Computed values

crystal; symmetry; theory; remark; result
Mg2MnO3; P-3m1; r2SCANh; -; unit cell volume (12 atoms) 116.9 Å³
K2NiO3; Cmcm; r2SCAN+U; -; "unit cell volume (24 atoms) 353.5 Å³; volume per atom 14.73 Å³"
In5AlP4As2; P3m1; DFT-r2SCAN; -; "unit cell volume 308.5 Å³; number of formula units Z 1; volume per atom 25.70 Å³"
InGaAlSb3; Imm2; PET-OMat-S (machine-learned potential); -; "volume of the conventional unit cell 386.2 Å³; number of atoms in the cell 12; volume per atom 32.18 Å³"
double perovskite Cs2CuBiCl6; Fm-3m; DFT-PBEsol; doubtful; "volume of the unit cell 1115 Å³; number of formula units Z 4"
BaAgSn2; Cmcm; DFT-r2SCAN; -; unit-cell volume (16 atoms) 477.8 Å³
L12 Pt3Pb; Pm-3m; DFT-r2SCAN; -; "cell volume (Z = 1) 68.83 Å³; volume per atom 17.21 Å³"
Na2MnP2; Ibam; DFT-r2SCAN; -; "unit-cell volume 421.2 Å³; number of formula units Z 4"